First-principles data

Ga3NiY (Pnma) | r2SCAN meta-GGA | N(EF) 0.34 per eV per atom
B3Fe10Ga (Fm-3m) | r2SCAN meta-GGA | N(EF) 0.41 per eV per atom
Ga2LaNiPd (P4/nmm) | r2SCAN meta-GGA | N(EF) 0.63 per eV per atom
Co3Ga8Pd2 (Cmmm) | r2SCAN meta-GGA | N(EF) 0.28 per eV per atom
BTaV2 (Cmcm) | r2SCAN meta-GGA | N(EF) 0.68 per eV per atom
Mg2Pt2Al3 (C2/m) | r2SCAN meta-GGA | N(EF) 0.24 per eV per atom
CuSn2Y3 (Pnma) | r2SCAN meta-GGA | N(EF) 0.58 per eV per atom
SbTa3 (P4/mmm) | r2SCAN meta-GGA | N(EF) 0.51 per eV per atom
Ga4Ni8Sc3 (Fm-3m) | r2SCAN meta-GGA | N(EF) 0.74 per eV per atom
Mg14ZnSb (Amm2) | r2SCAN meta-GGA | N(EF) 0.36 per eV per atom
La2RuPd3As4 (P-4m2) | r2SCAN meta-GGA | N(EF) 0.31 per eV per atom
Ba3Ag4Al4 (I-43m) | r2SCAN meta-GGA | N(EF) 0.99 per eV per atom
P4Rb6V (P6_3mc) | r2SCAN+rVV10 | N(EF) 0.92 per eV per atom
Ru4SiTi3 (R-3m) | r2SCAN meta-GGA | N(EF) 0.049 per eV per atom
Al5BaIr2 (Immm) | r2SCAN meta-GGA | N(EF) 0.39 per eV per atom
AsAuTe2 (P4/mmm) | r2SCAN+rVV10 | N(EF) 0.45 per eV per atom
OsTaZr (Imma) | r2SCAN meta-GGA | N(EF) 0.73 per eV per atom
NbPt6Al (P4/mmm) | r2SCAN meta-GGA | N(EF) 0.21 per eV per atom
Ge4InNi2Sc4 (C2/m) | r2SCAN meta-GGA | N(EF) 0.28 per eV per atom
Ti4Mo (I4/m) | r2SCAN meta-GGA | N(EF) 1.37 per eV per atom
Tm5Ir3 (P63/mcm) | r2SCAN meta-GGA | N(EF) 0.48 per eV per atom
Ge2IrLaMg (I-4m2) | r2SCAN meta-GGA | N(EF) 0.37 per eV per atom
GeLa6Sn2Te3 (C2/m) | r2SCAN+rVV10 | N(EF) 0.15 per eV per atom
Cu2Ge3La3 (Cmcm) | r2SCAN meta-GGA | N(EF) 0.77 per eV per atom